| Formula | Symmetry | System | Theory | Result |
|---|---|---|---|---|
| titanium ruthenium arsenide (TiRuAs) | No. 189 | - | OFR2 | average DOS within approximately ±0.2 eV of the Fermi level 0.750 states/eV per atom |
| C32H34 | No. 2 | - | r2SCAN+rVV10 | mean net atomic charge of C from Bader analysis -0.02 e; mean net atomic charge of H from Bader analysis 0.02 e |
| sodium copper iodide (Na4CuI5) | No. 71 | - | DD-RSH-CAM | calculated minimum direct energy gap 4.815 eV |
| Ag2SbTeSe4 | C2/c | - | r2SCAN meta-GGA | centroid of the occupied Te 5s PDOS (E_F = 0) -11.23 eV; per-atom electron population of the occupied Te(5p) states 3.6; centroid of the occupied Te 5p PDOS (E_F = 0) -3.54 eV; per-atom electron population of the occupied Se(4p) states 4.5; centroid of the occupied Se 4p PDOS (E_F = 0) -3.30 eV |
| Nb2WSe2S4 | No. 8 | - | r2SCAN+rVV10 | PDOS(E_F) of niobium 4d orbitals per eV per atom of Nb 0.72; PDOS(E_F) of tungsten 5d orbitals per eV per atom of W 0.26; PDOS(E_F) of selenium 4p orbitals per eV per atom of Se 0.044; PDOS(E_F) of sulfur 3p orbitals per eV per atom of S 0.092 |
| La2ZrRh4Sb3 | P-4m2 | Pb substituting for Sb (5-fold site), 1 in 9 | r2SCAN meta-GGA | average DOS within approximately ±0.4 eV of the Fermi level 0.686 states/eV per atom |
| strontium copper silicide (SrCu6Si4) | No. 187 | - | r2SCAN meta-GGA | mean net atomic charge of Sr from Bader analysis 1.31 e; mean net atomic charge of Cu from Bader analysis -0.11 e; mean net atomic charge of Si from Bader analysis -0.16 e |
| Cr2Rh3Zn | P4/mmm | - | PBEsol+DMFT | largest long-lived d-shell local moment in the paramagnetic state 2.820 μ_B; largest instantaneous d-electron local moment 3.245 μ_B |